{"compound": "La₆As₂P₃S", "space_group": "C2/m", "method": "r2SCAN+rVV10", "volume-normalised absorption cross-section of a small spherical particle in water over 400–700 nm [μm²/μm³]": 10, "volume-normalised absorption cross-section of a small spherical particle in water over 700–1350 nm [μm²/μm³]": 3.1}
{"compound": "LaYSe₂", "space_group": "R3m", "method": "r2SCAN+rVV10", "volume-normalised absorption cross-section of a small spherical particle in water over 400–700 nm [μm²/μm³]": 31, "volume-normalised absorption cross-section of a small spherical particle in water over 700–1350 nm [μm²/μm³]": 8.6}
{"compound": "Sc₅Al₂", "space_group": "R-3m", "method": "r²SCAN", "volume-normalised absorption cross-section of a small spherical particle in water over 400–700 nm [μm²/μm³]": 18, "volume-normalised absorption cross-section of a small spherical particle in water over 700–1350 nm [μm²/μm³]": 5.9}
{"compound": "NpAm₂O₆", "space_group": "P-3m1", "method": "r2SCAN+U", "volume-normalised absorption cross-section of a small spherical particle in water over 400–700 nm [μm²/μm³]": 7.3, "volume-normalised absorption cross-section of a small spherical particle in water over 700–1350 nm [μm²/μm³]": 16}
{"compound": "BaPt₂In₂", "space_group": "C2/c", "method": "r²SCAN", "volume-normalised absorption cross-section of a small spherical particle in water over 400–700 nm [μm²/μm³]": 24, "volume-normalised absorption cross-section of a small spherical particle in water over 700–1350 nm [μm²/μm³]": 6.1}
{"compound": "Ti₄SnPN₂", "space_group": "P-6m2", "method": "r²SCAN", "volume-normalised absorption cross-section of a small spherical particle in water over 400–700 nm [μm²/μm³]": 15, "volume-normalised absorption cross-section of a small spherical particle in water over 700–1350 nm [μm²/μm³]": 5.0}
{"compound": "Ca₂RhAs₂", "space_group": "C2/m", "method": "r²SCAN", "volume-normalised absorption cross-section of a small spherical particle in water over 400–700 nm [μm²/μm³]": 19, "volume-normalised absorption cross-section of a small spherical particle in water over 700–1350 nm [μm²/μm³]": 7.5}
{"compound": "CaIrSiN", "space_group": "P4/nmm", "method": "r²SCAN", "volume-normalised absorption cross-section of a small spherical particle in water over 400–700 nm [μm²/μm³]": 19, "volume-normalised absorption cross-section of a small spherical particle in water over 700–1350 nm [μm²/μm³]": 6.1}